DFT results

1. SrCe3S6 [P21/m]: r²SCAN+rVV10 spin polarisation of current 100 %
2. Li4Ni3Cr3Te2O16 [Cm, #8]: r²SCAN+U spin polarisation of current -27 %
3. LiV5Cl12 [C2/m]: r²SCAN+U+rVV10 spin polarisation of current 100 %
4. NaAg2ZnF6 [P21/c, #14]: r2SCAN meta-GGA spin polarisation of current -100 %